First-principles data

1. HfPd$_{6}$Cd (P4/mmm, tetragonal), lattice fixed to that of HfPd$_{6}$In: LDA mean density of states in a window of roughly ±0.2 eV centred on E$_{F}$ 0.696 states/eV per atom
2. Ba$_{4}$LaMn$_{3}$O$_{12}$ (R$\bar{3}$m, rhombohedral): r2SCAN+U root-mean-square displacement of Ba along one axis at 298 K 0.097 Å, root-mean-square displacement of La along one axis at 298 K 0.074 Å, root-mean-square displacement of Mn along one axis at 298 K 0.071 Å, root-mean-square displacement of O along one axis at 298 K 0.111 Å
3. Sr$_{3}$Cu$_{2}$P$_{4}$ (C2/m, monoclinic): r2SCAN Cu-site V$_{zz}$ 7.41 ×10²¹ V/m², asymmetry parameter of the electric field gradient at Cu 0.80, absolute value of the nuclear quadrupole coupling constant of copper 39.4 MHz, frequency of the uppermost Cu NQR line 21.7 MHz
4. KBe$_{2}$BO$_{3}$Br$_{2}$ (R32, rhombohedral): SCAN conduction-band effective mass 0.43 m0